{"compound": "cubic La2O3", "space_group": "Ia-3, #206", "system": "S substituting for O", "method": "r²SCAN with HSE06 band edges", "remark": "further charges may be stable", "0–0 transition energy for electron capture starting from charge state +2 [eV]": 2.81, "dFC (electron capture, initial charge state +2) [eV]": 2.03, "mean energy of the phonons coupled to electron capture by a center of charge +2 [meV]": 43, "lower-bound estimate of the Huang–Rhys parameter S for electron trapping in charge state +2": 46.8, "classical NMP barrier (e⁻ capture, initial charge state +2) [eV]": 0.08}
{"compound": "CuSe3SrY", "space_group": "P21/m, #11", "system": "(001) surface plane, 8.7 Å slab", "method": "HSE06 hybrid DFT", "calculated Eg^dir [eV]": 2.281}
{"compound": "RhS4Y6", "space_group": "Cmcm, #63", "method": "r2SCAN meta-GGA", "volume per atom [Å3/atom]": 23}
{"compound": "CoNb", "space_group": "R-3m, #166", "method": "r2SCAN meta-GGA", "Nb 4d PDOS at EF (states/eV/Nb atom)": 0.86, "Co 3d PDOS at EF (states/eV/Co atom)": 0.74}